First-principles data

InNiSc2O6 (space group R3, rhombohedral) was studied in v2-sregTM, where its net magnetization equals 0.10 μB/atom.

Within HSE, the (001) surface of TiPr2O5 (space group Pnma, orthorhombic) (terminated by O over Pr, from the bulk band edges) (remark: 4f levels left out) is found to have an E_vac − E_VBM of 6.20 eV.

Within r2SCAN+SOC, n-type conduction in SbSiTe3 (space group R-3, rhombohedral) (remark: The undoped crystal's own electrons and holes change the coefficient by 10 μV/K or more up to 10¹⁸ per cm³ at 600 K and up to 10¹⁹ at 900 K, and the second set's often at heavier doping and lower temperature too. Those values hang on the gap, and on giving electrons and holes the same relaxation time. r2SCAN usually makes a gap too narrow. HSE06 gives these bands a gap of 0.66 eV) is found to have a max. power factor/τ (T = 300 K) of 12 ×10¹⁰ W/(m K² s), a max. power factor/τ (T = 600 K) of 29 ×10¹⁰ W/(m K² s) and a max. power factor/τ (T = 900 K) of 40 ×10¹⁰ W/(m K² s).

Within r²SCAN, C14 Co2Ta (evaluated at temperature T = 300 K) is found to have an ω at 50% κph accumulation (100 nm grains) of 144 cm-1 and an ω at 90% κph accumulation (100 nm grains) of 230 cm-1.

Within r2SCAN+rVV10, mackinawite (iron monosulfide) (space group P4/nmm, tetragonal) (evaluated at temperature T = 600 K) is found to have an a-axis κph within one 100 nm crystallite of 4.3 W/m·K, a phonon thermal conductivity in the b direction inside one 100 nm grain of 4.3 W/m·K and a lattice thermal conductivity along the c axis within a single 100 nm grain of 0.56 W/m·K.

Within r²SCAN, AuPt2S4 (space group P2/m, monoclinic) is found to have a square root of the per-axis mean-square displacement (MSD) of Pt at 0 K of 0.028 Å, a square root of the per-axis mean-square displacement (MSD) of Au at 0 K of 0.043 Å and a square root of the per-axis mean-square displacement (MSD) of S at 0 K of 0.045 Å.

A missing copper atom in TaCuRb2Se4 (space group Fddd, orthorhombic) was studied in r2SCAN+rVV10 with HSE06 band edges (remark: further charges may be stable), where its number of unpaired spins in charge state 0 equals 1 and its number of unpaired spins in charge state -1 equals 0.00.

Sc2BC2 (space group I4/mmm, tetragonal) (+1.5% biaxial (001) strain at constant perpendicular cell length) was studied in GGA-PBEsol, where its ⟨dNN⟩ equals 1.773 Å, its min. C–1NN distance equals 1.484 Å and its maximum distance from C to its first-shell neighbors equals 1.484 Å.